Calculated properties

V2ZrCaO8 in I-4m2, no. 119, H interstitial by r2SCAN with HSE06 band edges (remark: further charges may be stable) => donor level (0/+1) above Ev 3.08 eV, donor level (0/+1) below Ec 0.90 eV
ZrCu2S3 in P2_1/m, no. 11 by vdW-DF3-opt2 => average electron effective mass 0.62 mₑ
Ti8C4N in R-3m, no. 166 by r2SCAN => average Ti Bader charge 1.29 e, average C Bader charge -2.11 e, average N Bader charge -1.90 e
Zr3RhS6 in R-3, no. 148 by HSE06 => magnitude of the largest Rh magnetic moment within atomic spheres 0.87 μB
ordered Al0.5In0.25Ga0.25Se0.5S0.5 in P1, no. 1 by r2SCANh (remark: doubtful: it includes the strain energy of another functional's geometry) => energy relative to the Cm ordering with 0% unlike pairs -7.958 meV per atom
SiH2Br2 in C2/c, no. 15, pressurized to 6 GPa by HISS => theoretical minimum direct energy gap 6.404 eV
WTaB in Cmcm, no. 63, (061) slab by r2SCAN => specific surface energy 3.67 J/m^2
Al4Ni3Co in P4/mmm, no. 123 by PBEsol (remark: without LO-TO splitting) => highest-frequency Γ mode without LO–TO splitting 385 cm⁻¹
Ca2CdZnSe4 in Amm2 by PBEsol => average electron effective mass 0.19 mₑ
Au5Ag in P-62m, no. 189 by r2SCAN => enthalpy of formation -0.03 eV/atom
RhSF in P3m1, no. 156, Br incorporated on the S sublattice, defect formation energy minimized over growth conditions by r2SCAN+rVV10 with HSE06 band edges => formation energy (EF = Eg/2) 1.37 eV
InAlN2 in I-42d, N vacancy by DD-RSH-CAM (remark: further charges may be stable) => triple donor level (+2/+3) above Ev 0.74 eV, triple donor level (+2/+3) below Ec 2.16 eV, double donor level (+1/+2) above Ev 0.87 eV, double donor level (+1/+2) below Ec 2.03 eV, donor level (0/+1) above Ev 2.88 eV, donor level (0/+1) below Ec 0.03 eV